First-principles data

compound; space group; method; result
AlIr4Ta3; P4/mmm; r²SCAN; "unit-cell volume 122.3 Å³; number of formula units Z 1"
C14H17FN2O2S; P21; r2SCAN+rVV10; "unit-cell volume 672.7 Å³; number of atoms in the cell 74"
HgHf5; P4/mmm; MACE-MPA-0 (machine-learned potential); "conventional cell volume 131.9 Å³; number of formula units Z 1"
manganese(II) bromide; P-3m1; r2SCAN+U+rVV10; "unit-cell volume (12 atoms) 315.2 Å³; volume per atom 26.27 Å³"
AlGaIn2N4; P3m1; GFN1-xTB (tight binding); "cell volume V 238.4 Å³; number of formula units Z 2"
ZnAgKSiO4; Pc; HSE; "unit-cell volume 220.8 Å³; number of atoms in the cell 16; volume per atom 13.80 Å³"
antimony selenide; Pnma; HSE06+D3; "unit cell volume 513.0 Å³; number of atoms in the cell 20"
C18H14O2Se2; P-1; r2SCAN+D3(BJ); "volume of the unit cell 382.2 Å³; number of formula units Z 1; volume per atom 10.62 Å³"
SnHfSr2O6; I4/m; GGA-PBEsol; "conventional cell volume 267.7 Å³; number of formula units Z 2; volume per atom 13.39 Å³"
AlCuF5; Immm; r²SCAN; "unit-cell volume 158.9 Å³; number of formula units Z 2; volume per atom 11.35 Å³"
PtPd4Fe3; I4/mmm; LDA; "cell volume 212.4 Å³; number of formula units Z 2"
AlNiNb; F-43m; TPSS; volume of the conventional unit cell (12 atoms) 189.2 Å³
Ga3Sb2; R-3m; GGA-PBEsol; cell volume V (hexagonal axes, 15 atoms) 335.5 Å³
SnW2Hf; P21/m; TM; unit cell volume (Z = 2) 147.3 Å³
V2TiC3; C2/m; r²SCAN; unit cell volume (Z = 4) 222.5 Å³
PdNbTe5; Pnma; r2SCAN+rVV10; cell volume V (Z = 4) 772.0 Å³